Calculated properties

Calculations on holes in AgInTe2 in I-42d with HSE06 + spin-orbit coupling yield a Seebeck coefficient at 600 K (doping 1e+18 per cm³) of 537 μV/K, a Seebeck coefficient at 600 K (doping 1e+19 per cm³) of 342 μV/K, a Seebeck coefficient at 600 K (doping 1e+20 per cm³) of 165 μV/K and a Seebeck coefficient at 600 K (doping 1e+21 per cm³) of 56 μV/K.
Calculations on electrons as charge carriers in CuBC4N4 in P-43m, #215 with HSE06 + spin-orbit coupling yield a Seebeck coefficient at 600 K (doping 1e+18 per cm³) of -849 μV/K, a Seebeck coefficient at 600 K (doping 1e+19 per cm³) of -650 μV/K, a Seebeck coefficient at 600 K (doping 1e+20 per cm³) of -452 μV/K and a Seebeck coefficient at 600 K (doping 1e+21 per cm³) of -256 μV/K.
With r2SCAN + spin-orbit coupling, we obtain for electrons as charge carriers in ReO2F3 in P21/c, #14 (remark: The electrons are so heavy that they may hop rather than move in bands, which the calculation assumes) a Seebeck coefficient at 600 K (doping 1e+18 per cm³) of -850 μV/K, a Seebeck coefficient at 600 K (doping 1e+19 per cm³) of -652 μV/K, a Seebeck coefficient at 600 K (doping 1e+20 per cm³) of -454 μV/K and a Seebeck coefficient at 600 K (doping 1e+21 per cm³) of -254 μV/K.
With r2SCAN + spin-orbit coupling, we obtain for electrons in C20H26O16Zn2 in P-1 a Seebeck coefficient at 600 K (doping 1e+18 per cm³) of -694 μV/K, a Seebeck coefficient at 600 K (doping 1e+19 per cm³) of -496 μV/K, a Seebeck coefficient at 600 K (doping 1e+20 per cm³) of -296 μV/K and a Seebeck coefficient at 600 K (doping 1e+21 per cm³) of -82 μV/K.
With r2SCAN + spin-orbit coupling, we obtain for holes in SmVO4 in I41/amd a Seebeck coefficient at 600 K (doping 1e+18 per cm³) of 852 μV/K, a Seebeck coefficient at 600 K (doping 1e+19 per cm³) of 653 μV/K, a Seebeck coefficient at 600 K (doping 1e+20 per cm³) of 455 μV/K and a Seebeck coefficient at 600 K (doping 1e+21 per cm³) of 260 μV/K.
Calculations on hole transport in Ag2GeS3 in Imm2, #44 with r2SCAN + spin-orbit coupling (remark: The undoped crystal's own electrons and holes change the coefficient by 10 μV/K or more up to 10¹⁹ per cm³ at 300 K, up to 10²⁰ at 600 K and up to 10²⁰ at 900 K, and the second set's often at heavier doping and lower temperature too. Those values, of which some even have their sign reversed, hang on the gap, and on giving electrons and holes the same relaxation time. r2SCAN usually makes a gap too narrow. HSE06 gives these bands a gap of 0.80 eV) yield a Seebeck coefficient at 600 K (doping 1e+18 per cm³) of -98 μV/K, a Seebeck coefficient at 600 K (doping 1e+19 per cm³) of 45 μV/K, a Seebeck coefficient at 600 K (doping 1e+20 per cm³) of 232 μV/K and a Seebeck coefficient at 600 K (doping 1e+21 per cm³) of 67 μV/K.
With HSE06 + spin-orbit coupling, we obtain for electrons as charge carriers in NaBe4SbO7 in P63mc, #186 a Seebeck coefficient at 600 K (doping 1e+18 per cm³) of -575 μV/K, a Seebeck coefficient at 600 K (doping 1e+19 per cm³) of -380 μV/K, a Seebeck coefficient at 600 K (doping 1e+20 per cm³) of -201 μV/K and a Seebeck coefficient at 600 K (doping 1e+21 per cm³) of -63 μV/K.
With r2SCAN + spin-orbit coupling, we obtain for electrons in YSi3N5 in P212121 a Seebeck coefficient at 600 K (doping 1e+18 per cm³) of -782 μV/K, a Seebeck coefficient at 600 K (doping 1e+19 per cm³) of -584 μV/K, a Seebeck coefficient at 600 K (doping 1e+20 per cm³) of -386 μV/K and a Seebeck coefficient at 600 K (doping 1e+21 per cm³) of -189 μV/K.
Calculations on hole transport in CaSn5Te6 in C2/m, #12 with HSE06 + spin-orbit coupling yield a Seebeck coefficient at 600 K (doping 1e+18 per cm³) of 465 μV/K, a Seebeck coefficient at 600 K (doping 1e+19 per cm³) of 298 μV/K, a Seebeck coefficient at 600 K (doping 1e+20 per cm³) of 168 μV/K and a Seebeck coefficient at 600 K (doping 1e+21 per cm³) of 65 μV/K.
Calculations on hole transport in Ba2ZnB6O12 in P-1, #2 with HSE06 + spin-orbit coupling yield a Seebeck coefficient at 600 K (doping 1e+18 per cm³) of 694 μV/K, a Seebeck coefficient at 600 K (doping 1e+19 per cm³) of 495 μV/K, a Seebeck coefficient at 600 K (doping 1e+20 per cm³) of 296 μV/K and a Seebeck coefficient at 600 K (doping 1e+21 per cm³) of 87 μV/K.
With HSE06 + spin-orbit coupling, we obtain for hole transport in Ta2W2O11 in R-3m, #166 a Seebeck coefficient at 600 K (doping 1e+18 per cm³) of 835 μV/K, a Seebeck coefficient at 600 K (doping 1e+19 per cm³) of 636 μV/K, a Seebeck coefficient at 600 K (doping 1e+20 per cm³) of 438 μV/K and a Seebeck coefficient at 600 K (doping 1e+21 per cm³) of 238 μV/K.
With HSE06 + spin-orbit coupling, we obtain for electrons as charge carriers in AgCuGa2Te2Se2 in C2, #5 a Seebeck coefficient at 600 K (doping 1e+18 per cm³) of -310 μV/K, a Seebeck coefficient at 600 K (doping 1e+19 per cm³) of -138 μV/K and a Seebeck coefficient at 600 K (doping 1e+20 per cm³) of -69 μV/K.
Calculations on electrons as charge carriers in rock-salt YAs with HSE06 + spin-orbit coupling yield a Seebeck coefficient at 600 K (doping 1e+18 per cm³) of -21 μV/K, a Seebeck coefficient at 600 K (doping 1e+19 per cm³) of -22 μV/K, a Seebeck coefficient at 600 K (doping 1e+20 per cm³) of -25 μV/K and a Seebeck coefficient at 600 K (doping 1e+21 per cm³) of -30 μV/K.
Calculations on hole transport in zinc-blende ZnPo with r2SCAN + spin-orbit coupling (remark: The undoped crystal's own electrons and holes change the coefficient by 10 μV/K or more up to 10¹⁹ per cm³ at 300 K, up to 10¹⁹ at 600 K and up to 10²⁰ at 900 K, and the second set's often at heavier doping and lower temperature too. Those values, of which some even have their sign reversed, hang on the gap, and on giving electrons and holes the same relaxation time. r2SCAN can close a real gap. HSE06 gives these bands no gap) yield a Seebeck coefficient at 600 K (doping 1e+18 per cm³) of -45 μV/K, a Seebeck coefficient at 600 K (doping 1e+19 per cm³) of 74 μV/K and a Seebeck coefficient at 600 K (doping 1e+20 per cm³) of 131 μV/K.
With HSE06 + spin-orbit coupling, we obtain for electrons in C16H11Cl4CsO6 in P-1 a Seebeck coefficient at 600 K (doping 1e+18 per cm³) of -719 μV/K, a Seebeck coefficient at 600 K (doping 1e+19 per cm³) of -520 μV/K, a Seebeck coefficient at 600 K (doping 1e+20 per cm³) of -323 μV/K and a Seebeck coefficient at 600 K (doping 1e+21 per cm³) of -130 μV/K.
With r2SCAN + spin-orbit coupling, we obtain for electrons in SrCuScS3 in Cmcm (remark: The undoped crystal's own electrons and holes change the coefficient by 10 μV/K or more up to 10¹⁸ per cm³ at 900 K, and the second set's often at heavier doping and lower temperature too. Those values hang on the gap, and on giving electrons and holes the same relaxation time. r2SCAN usually makes a gap too narrow) a Seebeck coefficient at 600 K (doping 1e+18 per cm³) of -574 μV/K, a Seebeck coefficient at 600 K (doping 1e+19 per cm³) of -377 μV/K, a Seebeck coefficient at 600 K (doping 1e+20 per cm³) of -192 μV/K and a Seebeck coefficient at 600 K (doping 1e+21 per cm³) of -68 μV/K.
Calculations on holes in Sr2SeS in P4/mmm with r2SCAN + spin-orbit coupling yield a Seebeck coefficient at 600 K (doping 1e+18 per cm³) of 615 μV/K, a Seebeck coefficient at 600 K (doping 1e+19 per cm³) of 418 μV/K, a Seebeck coefficient at 600 K (doping 1e+20 per cm³) of 230 μV/K and a Seebeck coefficient at 600 K (doping 1e+21 per cm³) of 99 μV/K.
With r2SCAN + spin-orbit coupling, we obtain for hole transport in beta-CuI in P-3m1, #164 a Seebeck coefficient at 600 K (doping 1e+18 per cm³) of 601 μV/K, a Seebeck coefficient at 600 K (doping 1e+19 per cm³) of 404 μV/K, a Seebeck coefficient at 600 K (doping 1e+20 per cm³) of 224 μV/K and a Seebeck coefficient at 600 K (doping 1e+21 per cm³) of 112 μV/K.
Calculations on electrons in ZrS3 in Cmcm with r2SCAN + spin-orbit coupling yield a Seebeck coefficient at 600 K (doping 1e+18 per cm³) of -596 μV/K, a Seebeck coefficient at 600 K (doping 1e+19 per cm³) of -398 μV/K, a Seebeck coefficient at 600 K (doping 1e+20 per cm³) of -207 μV/K and a Seebeck coefficient at 600 K (doping 1e+21 per cm³) of -76 μV/K.
With HSE06 + spin-orbit coupling, we obtain for hole transport in CaMg2Bi2 in P-3m1, #164 a Seebeck coefficient at 600 K (doping 1e+18 per cm³) of 414 μV/K, a Seebeck coefficient at 600 K (doping 1e+19 per cm³) of 258 μV/K and a Seebeck coefficient at 600 K (doping 1e+20 per cm³) of 114 μV/K.
Calculations on hole transport in TlYS2 in R-3m, #166 with r2SCAN + spin-orbit coupling yield a Seebeck coefficient at 600 K (doping 1e+18 per cm³) of 468 μV/K, a Seebeck coefficient at 600 K (doping 1e+19 per cm³) of 274 μV/K and a Seebeck coefficient at 600 K (doping 1e+20 per cm³) of 110 μV/K.
Calculations on hole transport in LaInTeO6 in P312, #149 with r2SCAN + spin-orbit coupling yield a Seebeck coefficient at 600 K (doping 1e+18 per cm³) of 843 μV/K, a Seebeck coefficient at 600 K (doping 1e+19 per cm³) of 644 μV/K, a Seebeck coefficient at 600 K (doping 1e+20 per cm³) of 446 μV/K and a Seebeck coefficient at 600 K (doping 1e+21 per cm³) of 249 μV/K.
Calculations on electrons as charge carriers in Tl2PbMo2O8 in R-3m, #166 with HSE06 + spin-orbit coupling yield a Seebeck coefficient at 600 K (doping 1e+18 per cm³) of -673 μV/K, a Seebeck coefficient at 600 K (doping 1e+19 per cm³) of -475 μV/K, a Seebeck coefficient at 600 K (doping 1e+20 per cm³) of -277 μV/K and a Seebeck coefficient at 600 K (doping 1e+21 per cm³) of -90 μV/K.
With HSE06 + spin-orbit coupling, we obtain for hole transport in BaCaAs2O7 in P-1, #2 (remark: The holes are so heavy that they may hop rather than move in bands, which the calculation assumes) a Seebeck coefficient at 600 K (doping 1e+18 per cm³) of 801 μV/K, a Seebeck coefficient at 600 K (doping 1e+19 per cm³) of 602 μV/K, a Seebeck coefficient at 600 K (doping 1e+20 per cm³) of 404 μV/K and a Seebeck coefficient at 600 K (doping 1e+21 per cm³) of 205 μV/K.